DFT results

PET-OMat-S (machine-learned potential) gives AlCu (space group Pm3̄m) (+0.8% biaxial strain parallel to (001)) (remark: without LO-TO splitting) a top zone-centre optical mode of 247 cm-1.
r²SCAN gives Rh₄Zr₃Si₄ (space group Immm) a Zr 4d partial density of states at the Fermi level per eV per Zr atom of 0.68, a Rh 4d partial density of states at the Fermi level per eV per Rh atom of 0.50 and a Si 3p partial density of states at the Fermi level per eV per Si atom of 0.29.
r²SCAN+U gives VCa₂O₃ (space group P3̄m1) a vibrational contribution to the free energy at 50 K of 59 meV atom⁻¹, a vibrational contribution to the free energy at 100 K of 58 meV atom⁻¹, a vibrational contribution to the free energy at 200 K of 51 meV atom⁻¹, a vibrational contribution to the free energy at 298 K of 36 meV atom⁻¹, a vibrational contribution to the free energy at 600 K of -48 meV atom⁻¹ and a vibrational contribution to the free energy at 1000 K of -216 meV atom⁻¹.
r²SCAN gives GaPdV₂ (space group P4/mmm) a plasma frequency of 4.28 eV, a Fermi velocity v_F (rms) of 4.78 ×10⁵ m/s, a product of electrical resistivity ρ and carrier mean free path λ of 13.4 ×10⁻¹⁶ Ω m², a minimum unscreened plasma frequency of 3.92 eV, a maximum Drude plasma frequency of 4.45 eV and a resistivity scaling figure of merit ρλ for the best axis of 11.9 ×10⁻¹⁶ Ω m².